Calculated properties

Calculations on NbYS4 (space group C2/c, No. 15) with GW (G₀W₀@r2SCAN) yield a calculated direct gap Eg,dir of 1.303 eV.